Calculated properties

- CuMgO₂ (I4₁/amd), at 300 K: r2SCAN 50% quantile of the κL-weighted phonon frequency distribution 91 cm-1, 90% quantile of the κL-weighted phonon frequency distribution 268 cm-1
- SnGe2As3 (C2/m), at 600 K: r2SCAN+rVV10 50% quantile of the κL-weighted phonon frequency distribution 43 cm-1, 90% quantile of the κL-weighted phonon frequency distribution 95 cm-1
- Sr₂Cr₃O₈ (P1̄), at 300 K: r2SCAN+U 50% quantile of the κL-weighted phonon frequency distribution 60 cm-1, 90% quantile of the κL-weighted phonon frequency distribution 182 cm-1
- 10H-ZnS, at 600 K: r2SCAN 50% quantile of the κL-weighted phonon frequency distribution 52 cm-1, 90% quantile of the κL-weighted phonon frequency distribution 108 cm-1
- K₂ZnSi₂O₆ (C222₁), at 300 K: r2SCAN 50% quantile of the κL-weighted phonon frequency distribution 65 cm-1, 90% quantile of the κL-weighted phonon frequency distribution 432 cm-1
- Zn₃Ti₂O₇ (Cmc2₁), at 300 K: r2SCAN 50% quantile of the κL-weighted phonon frequency distribution 55 cm-1, 90% quantile of the κL-weighted phonon frequency distribution 255 cm-1
- FeTh₂S₅ (C2/c), at 300 K: r2SCAN 50% quantile of the κL-weighted phonon frequency distribution 39 cm-1, 90% quantile of the κL-weighted phonon frequency distribution 92 cm-1
- Li₃CeSb₂ (P3̄m1), at 300 K: r2SCAN 50% quantile of the κL-weighted phonon frequency distribution 47 cm-1, 90% quantile of the κL-weighted phonon frequency distribution 87 cm-1
- MnSc2Se4 (Fd-3m), at 300 K: r2SCAN 50% quantile of the κL-weighted phonon frequency distribution 38 cm-1, 90% quantile of the κL-weighted phonon frequency distribution 105 cm-1
- BaSrGeO₄ (P2₁2₁2₁), at 300 K: r2SCAN 50% quantile of the κL-weighted phonon frequency distribution 46 cm-1, 90% quantile of the κL-weighted phonon frequency distribution 210 cm-1
- Y2CuGe4O12 (P-1), at 600 K: r2SCAN 50% quantile of the κL-weighted phonon frequency distribution 57 cm-1, 90% quantile of the κL-weighted phonon frequency distribution 252 cm-1
- CuAlSeS (Cc), at 300 K: r2SCAN 50% quantile of the κL-weighted phonon frequency distribution 35 cm-1, 90% quantile of the κL-weighted phonon frequency distribution 64 cm-1
- hexagonal Mn₃Sn (P6₃/mmc), at 600 K: r2SCAN 50% quantile of the κL-weighted phonon frequency distribution 81 cm-1, 90% quantile of the κL-weighted phonon frequency distribution 169 cm-1
- WTe₂ (P6̄m2), at 300 K: r2SCAN+rVV10 50% quantile of the κL-weighted phonon frequency distribution 46 cm-1, 90% quantile of the κL-weighted phonon frequency distribution 79 cm-1
- BiP3O9 (P21/c), at 600 K: r2SCAN 50% quantile of the κL-weighted phonon frequency distribution 45 cm-1
- HgZn2Se3 (Cc), at 300 K: r2SCAN+rVV10 50% quantile of the κL-weighted phonon frequency distribution 24 cm-1, 90% quantile of the κL-weighted phonon frequency distribution 100 cm-1